Calculated properties

We ran r2SCAN+U+rVV10 on CrSnF7 in P21 and found that its net moment per formula unit is 0.00 μB.